Computed values

SrWO2N (space group P1) was studied in r2SCAN meta-GGA (remark: metallic, and in good metals electrons carry most of the heat), where its Pugh's ductility index (B/G) equals 1.78, its speed of longitudinal sound waves equals 6.53 km/s, its vt equals 3.70 km/s, its Debye sound velocity vD equals 4.12 km/s, its Debye temperature equals 527 K and its κ_min equals 1.4 W/(m K). PdGeTeS2 (space group C2/m) was studied in r2SCAN+rVV10, where its Pugh's ductility index (B/G) equals 2.40, its speed of longitudinal sound waves equals 2.86 km/s, its vt equals 1.48 km/s, its Debye sound velocity vD equals 1.66 km/s, its Debye temperature equals 171 K and its κ_min equals 0.39 W/(m K). Within r2SCAN+rVV10, BaYS2F (space group P4/mmm) is found to have a Pugh's ductility index (B/G) of 1.76, a speed of longitudinal sound waves of 5.39 km/s, a vt of 3.06 km/s, a Debye sound velocity vD of 3.41 km/s, a Debye temperature of 349 K and a κ_min of 0.76 W/(m K). Within r2SCAN meta-GGA, Hf6MnGa2 (space group P-62m) (remark: metallic, and in good metals electrons carry most of the heat) is found to have a Pugh's ductility index (B/G) of 1.90, a speed of longitudinal sound waves of 3.96 km/s, a vt of 2.20 km/s, a Debye sound velocity vD of 2.45 km/s, a Debye temperature of 271 K and a κ_min of 0.64 W/(m K). Within r2SCAN+rVV10, Sr6Bi2SbP (space group P21/c) is found to have a Pugh's ductility index (B/G) of 2.14, a speed of longitudinal sound waves of 3.29 km/s, a vt of 1.77 km/s, a Debye sound velocity vD of 1.97 km/s, a Debye temperature of 173 K and a κ_min of 0.33 W/(m K). Mn4Se2S3 (space group C2/m) was studied in r2SCAN meta-GGA (remark: metallic, and in good metals electrons carry most of the heat), where its Pugh's ductility index (B/G) equals 1.87, its speed of longitudinal sound waves equals 4.72 km/s, its vt equals 2.64 km/s, its Debye sound velocity vD equals 2.94 km/s, its Debye temperature equals 328 K and its κ_min equals 0.78 W/(m K). Within r2SCAN meta-GGA, Ca2Au3Ga6 (space group P-62m) (remark: metallic, and in good metals electrons carry most of the heat) is found to have a Pugh's ductility index (B/G) of 2.60, a speed of longitudinal sound waves of 3.72 km/s, a vt of 1.88 km/s, a Debye sound velocity vD of 2.11 km/s, a Debye temperature of 230 K and a κ_min of 0.56 W/(m K). Nb4MoSi3 (space group I4/mcm) was studied in r2SCAN meta-GGA (remark: metallic, and in good metals electrons carry most of the heat), where its Pugh's ductility index (B/G) equals 1.83, its speed of longitudinal sound waves equals 7.09 km/s, its vt equals 3.99 km/s, its Debye sound velocity vD equals 4.44 km/s, its Debye temperature equals 528 K and its κ_min equals 1.3 W/(m K). Mg4RhPd (space group P4/mmm) was studied in r2SCAN meta-GGA (remark: metallic, and in good metals electrons carry most of the heat), where its Pugh's ductility index (B/G) equals 1.66, its speed of longitudinal sound waves equals 5.04 km/s, its vt equals 2.92 km/s, its Debye sound velocity vD equals 3.24 km/s, its Debye temperature equals 372 K and its κ_min equals 0.90 W/(m K). Within r2SCAN meta-GGA, Y3Sc3CoIn2 (space group P-62m) (remark: metallic, and in good metals electrons carry most of the heat) is found to have a Pugh's ductility index (B/G) of 2.05, a speed of longitudinal sound waves of 4.53 km/s, a vt of 2.46 km/s, a Debye sound velocity vD of 2.75 km/s, a Debye temperature of 280 K and a κ_min of 0.62 W/(m K). Within r2SCAN meta-GGA, mullite-type Bi2Ga2Al2O9 is found to have a Pugh's ductility index (B/G) of 1.73, a speed of longitudinal sound waves of 5.53 km/s, a vt of 3.16 km/s, a Debye sound velocity vD of 3.51 km/s, a Debye temperature of 452 K and a κ_min of 1.2 W/(m K). ScHf2Fe3 (space group P4/mmm) was studied in r2SCAN meta-GGA (remark: metallic, and in good metals electrons carry most of the heat), where its Pugh's ductility index (B/G) equals 1.76, its speed of longitudinal sound waves equals 5.24 km/s, its vt equals 2.98 km/s, its Debye sound velocity vD equals 3.31 km/s, its Debye temperature equals 399 K and its κ_min equals 1.0 W/(m K). ZrMnAu4 (space group P4/mmm) was studied in r2SCAN meta-GGA (remark: metallic, and in good metals electrons carry most of the heat), where its Pugh's ductility index (B/G) equals 3.57, its speed of longitudinal sound waves equals 3.69 km/s, its vt equals 1.67 km/s, its Debye sound velocity vD equals 1.88 km/s, its Debye temperature equals 214 K and its κ_min equals 0.57 W/(m K). Ba2CoF6 (space group P-1) was studied in r2SCAN+U, where its Pugh's ductility index (B/G) equals 2.36, its speed of longitudinal sound waves equals 4.48 km/s, its vt equals 2.33 km/s, its Debye sound velocity vD equals 2.61 km/s, its Debye temperature equals 314 K and its κ_min equals 0.83 W/(m K). Within r2SCAN meta-GGA, AgTi6S12 (space group C2/m) (remark: metallic, and in good metals electrons carry most of the heat) is found to have a Pugh's ductility index (B/G) of 1.70, a speed of longitudinal sound waves of 4.56 km/s, a vt of 2.62 km/s, a Debye sound velocity vD of 2.91 km/s, a Debye temperature of 318 K and a κ_min of 0.73 W/(m K). KCd(OCN)3 (space group Pnma) was studied in r2SCAN meta-GGA, where its Pugh's ductility index (B/G) equals 4.12, its speed of longitudinal sound waves equals 3.66 km/s, its vt equals 1.57 km/s, its Debye sound velocity vD equals 1.77 km/s, its Debye temperature equals 212 K and its κ_min equals 0.61 W/(m K). C8H16CoO12 (space group P-1) was studied in r2SCAN+U+rVV10, where its Pugh's ductility index (B/G) equals 2.59, its speed of longitudinal sound waves equals 4.35 km/s, its vt equals 2.20 km/s, its Debye sound velocity vD equals 2.46 km/s, its Debye temperature equals 355 K and its κ_min equals 1.1 W/(m K). Within r2SCAN+rVV10, C11H15Cl2NO2 (space group P21) is found to have a Pugh's ductility index (B/G) of 2.55, a speed of longitudinal sound waves of 3.53 km/s, a vt of 1.79 km/s, a Debye sound velocity vD of 2.01 km/s, a Debye temperature of 280 K and a κ_min of 0.87 W/(m K). Lu4Rh7Ge6 (space group Im-3m) was studied in r2SCAN meta-GGA (remark: metallic, and in good metals electrons carry most of the heat), where its Pugh's ductility index (B/G) equals 1.73, its speed of longitudinal sound waves equals 5.03 km/s, its vt equals 2.87 km/s, its Debye sound velocity vD equals 3.19 km/s, its Debye temperature equals 373 K and its κ_min equals 0.92 W/(m K). WFeIr2 (space group I4/mmm) was studied in r2SCAN meta-GGA (remark: metallic, and in good metals electrons carry most of the heat), where its Pugh's ductility index (B/G) equals 1.97, its speed of longitudinal sound waves equals 5.30 km/s, its vt equals 2.92 km/s, its Debye sound velocity vD equals 3.25 km/s, its Debye temperature equals 401 K and its κ_min equals 1.1 W/(m K). Pd9CuSb2 (space group P4/mmm) was studied in r2SCAN meta-GGA (remark: metallic, and in good metals electrons carry most of the heat), where its Pugh's ductility index (B/G) equals 3.52, its speed of longitudinal sound waves equals 4.50 km/s, its vt equals 2.04 km/s, its Debye sound velocity vD equals 2.30 km/s, its Debye temperature equals 275 K and its κ_min equals 0.77 W/(m K). Mg5Cu3 (space group P4/mmm) was studied in r2SCAN meta-GGA (remark: metallic, and in good metals electrons carry most of the heat), where its Pugh's ductility index (B/G) equals 1.55, its speed of longitudinal sound waves equals 5.43 km/s, its vt equals 3.20 km/s, its Debye sound velocity vD equals 3.54 km/s, its Debye temperature equals 411 K and its κ_min equals 1.0 W/(m K). Within r2SCAN meta-GGA, MgCoRh2 (space group P4/mmm) (remark: metallic, and in good metals electrons carry most of the heat) is found to have a Pugh's ductility index (B/G) of 1.92, a speed of longitudinal sound waves of 5.60 km/s, a vt of 3.10 km/s, a Debye sound velocity vD of 3.46 km/s, a Debye temperature of 427 K and a κ_min of 1.1 W/(m K). Within r2SCAN+rVV10, CuC4N10H10Br2 (space group P-1) is found to have a Pugh's ductility index (B/G) of 1.66, a speed of longitudinal sound waves of 3.70 km/s, a vt of 2.14 km/s, a Debye sound velocity vD of 2.38 km/s, a Debye temperature of 323 K and a κ_min of 0.93 W/(m K).